- BiSCl (Pnma, #62): r2SCAN+rVV10 cell volume (Z = 4) 320.5 Å³, volume per atom 26.71 Å³
- LaRu2As2 (I4/mmm, #139): PBEsol unit cell volume 182.8 Å³, number of atoms in the cell 10